DFT results

When AgCu2 [P-3m1] is calculated with vdW-DF-cx, the cell volume V (Z = 1) is 40.21 Å³.
We ran GGA-PBE on In7As2Sb5 [No. 160] and found that its cell volume (hexagonal axes, Z = 3) is 1450 Å³.
We ran r²SCAN on In5AlN6 [No. 156] and found that its cell volume V (Z = 1) is 176.6 Å³.
We ran MACE-MPA-0 (machine-learned potential) on Li2CuMn3O8 [No. 166] and found that its unit cell volume (hexagonal axes) is 438.2 Å³ and its number of formula units Z is 3.
We ran GGA-PBEsol on BaIrGa2 [R-3m] and found that its cell volume V (hexagonal axes, 12 atoms) is 276.0 Å³.
We ran r2SCAN+rVV10 on WTe3O12 [No. 2] and found that its unit cell volume (Z = 1) is 184.2 Å³ and its volume per atom is 11.51 Å³.
When SrCa2LaNi [P4/mmm] is calculated with HSE06, the cell volume is 184.9 Å³ and the number of atoms in the cell is 5.
When Ba2Ag4SnGe3 [No. 38] is calculated with r²SCAN, the unit-cell volume is 479.8 Å³, the number of formula units Z is 2 and the volume per atom is 23.99 Å³.
When CrB-type yttrium monosilicide is calculated with GGA-PBEsol, the volume of the unit cell is 168.6 Å³ and the number of formula units Z is 4.
We ran r2SCAN+rVV10 on cesium lithium chromate [No. 216] and found that its unit cell volume (Z = 4) is 553.0 Å³.
We ran r²SCAN on NiPt3Ga [Cmcm] and found that its volume of the conventional unit cell is 281.6 Å³ and its number of atoms in the cell is 20.
We ran r²SCAN on yttrium oxyfluoride [No. 119] and found that its unit cell volume is 211.1 Å³, its number of formula units Z is 4 and its volume per atom is 17.59 Å³.
When scandium carbodiimide [No. 167] is calculated with r²SCAN, the volume of the conventional unit cell (hexagonal axes, Z = 6) is 890.3 Å³ and the volume per atom is 13.49 Å³.
We ran LDA on ordered Sn0.5Ge0.5 [No. 216] and found that its cell volume V (8 atoms) is 225.8 Å³.
When NiPd2Cu [No. 129] is calculated with r²SCAN, the unit-cell volume (8 atoms) is 105.5 Å³ and the volume per atom is 13.19 Å³.
We ran GGA-PBEsol on Te2GeO6 [No. 14] and found that its conventional cell volume is 264.4 Å³ and its number of formula units Z is 2.
When La2TiRuO6 [P4/mmm] is calculated with PET-OMat-S (machine-learned potential), the conventional cell volume (Z = 1) is 124.8 Å³.
We ran r²SCAN on Pd2Se3 [No. 12] and found that its cell volume V is 420.0 Å³ and its number of formula units Z is 4.
We ran RPBE on KAg3 [No. 221] and found that its unit cell volume (Z = 1) is 100.7 Å³.
When Ga2Al2As3Bi [Cmm2] is calculated with LDA, the unit cell volume (Z = 2) is 388.3 Å³.
When thallium metal [No. 194] is calculated with rSCAN, the cell volume V (2 atoms) is 59.88 Å³.
When GeSb2Se4 [No. 166] is calculated with r2SCAN+D4, the unit cell volume (hexagonal axes, 21 atoms) is 541.8 Å³.
We ran GGA-PBEsol on Pb3Sn3S4TeSe [No. 8] and found that its cell volume V is 1261 Å³ and its number of atoms in the cell is 48.
When SrAl2O(BO3)2 [No. 155] is calculated with HSE06, the cell volume (hexagonal axes, 36 atoms) is 502.6 Å³.
When Rb2CeAg2S4 [No. 12] is calculated with r2SCAN+rVV10, the unit cell volume is 455.8 Å³, the number of formula units Z is 2 and the volume per atom is 25.32 Å³.
We ran HSE06 on Zr4Ti2O3 [C2/m] and found that its unit cell volume (Z = 2) is 263.5 Å³ and its volume per atom is 14.64 Å³.
We ran r2SCAN+U on BiUVO6 [No. 163] and found that its unit cell volume (18 atoms) is 251.1 Å³.
We ran r²SCAN on SrSn [No. 63] and found that its unit cell volume is 279.0 Å³ and its number of formula units Z is 4.
We ran AM05 on LiCu3In2 [No. 164] and found that its volume of the conventional unit cell (12 atoms) is 216.3 Å³.
We ran GGA-PBEsol on Ge3SiC [Ima2] and found that its unit cell volume is 352.5 Å³, its number of atoms in the cell is 20 and its volume per atom is 17.63 Å³.
When FeCo5Ge3 [P63/mcm] is calculated with r²SCAN, the unit-cell volume is 209.5 Å³, the number of formula units Z is 2 and the volume per atom is 11.64 Å³.
We ran r2SCAN+U on Cu2Co3MnO8 [No. 198] and found that its unit-cell volume is 534.8 Å³ and its number of atoms in the cell is 56.